Computed values

Compound; Space group; Method; Result
barium platinum boride (BaPt₆B₄); P3̄m1; DFT-r2SCAN; "bare intraband plasma frequency ħω_p 4.25 eV; smallest principal value of unscreened ħω_p 3.97 eV; lowest plasmon energy 14.80 eV; absorptance averaged over the solar spectrum in the opaque limit 50 %; visible light transmittance of a 10 nm film 32 %; hyperbolic window width 0.04 eV"
La₄Cu₃Bi₈ intermetallic; P4̄m2; r2SCAN+rVV10; "bare intraband plasma frequency ħω_p 4.24 eV; smallest principal value of unscreened ħω_p 1.32 eV; lowest plasmon energy 12.83 eV; absorptance averaged over the solar spectrum in the opaque limit 45 %; visible light transmittance of a 10 nm film 28 %; hyperbolic window width 0.00 eV"
Mn₂CoAl₃ intermetallic; P4/mmm; DFT-r2SCAN; "bare intraband plasma frequency ħω_p 3.04 eV; smallest principal value of unscreened ħω_p 2.95 eV; lowest plasmon energy 18.49 eV; absorptance averaged over the solar spectrum in the opaque limit 44 %; visible light transmittance of a 10 nm film 29 %; hyperbolic window width 0.00 eV"
V₂W₆Mo intermetallic; P3̄m1; DFT-r2SCAN; "bare intraband plasma frequency ħω_p 6.49 eV; lowest plasmon energy 10.81 eV; LSPR quality factor −ε′/ε″ (λ = 633 nm) 0.04; absorptance averaged over the solar spectrum in the opaque limit 37 %; visible light transmittance of a 10 nm film 19 %; hyperbolic window width 0.00 eV"
ErTl intermetallic; Pm3̄m; DFT-r2SCAN; "bare intraband plasma frequency ħω_p 4.87 eV; lowest plasmon energy 11.26 eV; LSPR quality factor −ε′/ε″ (λ = 633 nm) 0.20; absorptance averaged over the solar spectrum in the opaque limit 36 %; visible light transmittance of a 10 nm film 18 %; mean ε2 over 800–2500 nm (interband only, no Drude term) 36"
cubic Laves phase Pd₂Ca; -; DFT-r2SCAN; "bare intraband plasma frequency ħω_p 3.81 eV; lowest plasmon energy 8.83 eV; LSPR quality factor −ε′/ε″ (λ = 633 nm) 0.62; absorptance averaged over the solar spectrum in the opaque limit 40 %; visible light transmittance of a 10 nm film 32 %; mean ε2 over 800–2500 nm (interband only, no Drude term) 36"
Ca2Ir3Ge; R-3m; DFT-r2SCAN; "bare intraband plasma frequency ħω_p 3.68 eV; smallest principal value of unscreened ħω_p 3.49 eV; lowest plasmon energy 12.67 eV; LSPR quality factor −ε′/ε″ (λ = 633 nm) 0.48; absorptance averaged over the solar spectrum in the opaque limit 34 %; visible light transmittance of a 10 nm film 22 %"
Sn₃AsTeS; P2₁/m; r2SCAN+rVV10; "bare intraband plasma frequency ħω_p 3.51 eV; smallest principal value of unscreened ħω_p 0.69 eV; lowest plasmon energy 15.04 eV; absorptance averaged over the solar spectrum in the opaque limit 47 %; visible light transmittance of a 10 nm film 28 %; hyperbolic window width 0.69 eV"
CaInGa₃ intermetallic; Pmn2₁; DFT-r2SCAN; "bare intraband plasma frequency ħω_p 3.74 eV; smallest principal value of unscreened ħω_p 3.25 eV; lowest plasmon energy 12.74 eV; LSPR quality factor −ε′/ε″ (λ = 633 nm) 0.21; absorptance averaged over the solar spectrum in the opaque limit 34 %; visible light transmittance of a 10 nm film 12 %"
Ag₅Ga₃ intermetallic; Immm; DFT-r2SCAN; "bare intraband plasma frequency ħω_p 6.69 eV; smallest principal value of unscreened ħω_p 5.72 eV; lowest plasmon energy 11.60 eV; LSPR quality factor −ε′/ε″ (λ = 633 nm) 1.0; absorptance averaged over the solar spectrum in the opaque limit 23 %; visible light transmittance of a 10 nm film 22 %"
TaPdAu; Imm2; DFT-r2SCAN; "bare intraband plasma frequency ħω_p 5.09 eV; smallest principal value of unscreened ħω_p 3.16 eV; lowest plasmon energy 11.81 eV; absorptance averaged over the solar spectrum in the opaque limit 44 %; visible light transmittance of a 10 nm film 22 %; hyperbolic window width 0.00 eV"
La₂IrGa₂ intermetallic; C2/m; DFT-r2SCAN; "bare intraband plasma frequency ħω_p 3.00 eV; smallest principal value of unscreened ħω_p 2.09 eV; lowest plasmon energy 12.78 eV; LSPR quality factor −ε′/ε″ (λ = 633 nm) 0.33; absorptance averaged over the solar spectrum in the opaque limit 44 %; visible light transmittance of a 10 nm film 35 %"